Calculated properties

Within r2SCAN+rVV10, Pt3 Se4 [R3̄m] is found to have a unit-cell volume (hexagonal axes) of 420.6 Å³ and a number of formula units Z of 3.